crystal; space group; case; theory; remark; result
tetragonal Ru5CoNi2; I4/mmm; -; LDA (VWN); -; "N(E) within ~0.2 eV of E_F 1.248 states/eV per atom; spin polarization near E_F -6.95 %; maximum site-projected spin moment 1.082 Bohr magnetons"
K3Ag3As2; R-3m; interstitial As, in the growth that favours it most; r²SCAN+rVV10 with HSE06 band edges; -; "defect formation energy of the +1 charge state for E_F at the valence band edge 1.71 eV; defect formation energy of the 0 charge state for E_F at the valence band edge 1.89 eV; defect formation energy of the -1 charge state for E_F at the valence band edge 3.06 eV; defect formation energy of the -2 charge state for E_F at the valence band edge 5.50 eV"
ZrRuIr2; P4/mmm; -; GGA-PBEsol; -; "N(E) within ~0.2 eV of E_F 1.030 states/eV per atom; Fermi velocity averaged over the Fermi surface 4.363 10⁵ m/s; isotropic shear modulus μ (Hill approximation) 140.5 GPa; E_Hill 361.8 GPa; elastic constant C11 392.8 GPa; elastic constant C12 228.0 GPa"
cubic K2TaWO6; Fm-3m; -; r²SCAN; -; magnetization M 0.0 μB/atom
monoclinic Nb2VW8; C2/m; -; r²SCAN; -; "shear modulus G 123 GPa; Young's modulus 323 GPa; Poisson ratio 0.31; calculated density 16.1 g/cm^3; bulk modulus (K) 279 GPa; universal anisotropy index A^U 0.13"
tetragonal BaPdAs; I4_1md; -; r²SCAN+rVV10; -; ρλ figure of merit along the worst transport axis 37.0 ×10⁻¹⁶ Ω m²
TiAl3(101)/hexagonal CdS(11-20) stack; -; -; r²SCAN+rVV10 with HSE06 band edges; this method failed a lab check: a barrier's change between two metals on one substrate; "n-type Schottky barrier height -0.0378 eV; p-type Schottky barrier height 2.23 eV"
rhombohedral CsZnBe2F8; R-3; -; r²SCAN; -; computed electronic band gap 0.1 eV
tetragonal Ni2Pt6Zn; P4_2/mnm; -; r²SCAN; -; magnetization M 0.3 μB/atom
TiW(110) [bcc (110)]/BP(110) stack; -; -; r²SCAN+rVV10 with HSE06 band edges; this method failed a lab check: a barrier's change between two metals on one substrate; "n-type Schottky barrier height 0.96 eV; p-type Schottky barrier height 0.99 eV"
monoclinic barium zinc orthosilicate; Cm; -; r²SCAN; -; "energy above the hull (EAH) 83 meV/atom; cohesive energy of the solid 5.51 eV/atom; calculated density 4.47 g/cm^3"
CuInS2(101) with a Cu2MgSiSe4(010) overlayer, fit 2; -; -; r²SCAN+rVV10 with HSE06 band edges; -; "valence band step from CuInS2 to Cu2MgSiSe4 -0.00470 eV; conduction band step from CuInS2 to Cu2MgSiSe4 0.923 eV"